Calculated properties

Crystal  Symmetry  Theory  Remark  Result
Cu$_3$NiO$_4$  Pmn2$_1$  PBE+U  -  unit-cell volume 185.9 Å³; number of atoms in the cell 16
Mo$_2$S$_3$Se  Pm  DFT-LDA  -  unit cell volume 105.1 Å³; number of formula units Z 1
MgZn2Te3  Imm2  PET-OMAD-S (machine-learned potential)  -  volume of the conventional unit cell (Z = 2) 356.5 Å³; volume per atom 29.71 Å³
Tl2IrBr5  P4/mmm  r²SCAN  -  unit cell volume (Z = 1) 264.8 Å³
BaIr$_4$Sc$_4$  P4/nmm  r²SCAN  -  unit-cell volume (Z = 2) 371.5 Å³
Ba2MnSeO6  P4/mmm  GGA-PBEsol  not the ground state  unit-cell volume 125.0 Å³; number of atoms in the cell 10
HfO$_6$Sr$_2$Ti  Fm$\bar{3}$m  GGA-PBE  -  unit cell volume 526.7 Å³; number of formula units Z 4
chalcopyrite CdGeP2  I-42d  GGA-PBE  -  unit cell volume (Z = 4) 374.0 Å³
Co$_2$In$_2$Pd$_3$  C2/m  PET-OMat-S (machine-learned potential)  -  unit cell volume 219.0 Å³; number of atoms in the cell 14; volume per atom 15.65 Å³
InAlP2  P3m1  PET-MAD-S 1.6+D3(BJ) (machine-learned potential)  -  cell volume (4 atoms) 90.86 Å³
Ir$_5$Y$_4$Zr  P4/mmm  r²SCAN  -  conventional cell volume 195.4 Å³; number of atoms in the cell 10; volume per atom 19.54 Å³
Ho4CoCd  F-43m  GGA-PBE  -  cell volume 2386 Å³; number of atoms in the cell 96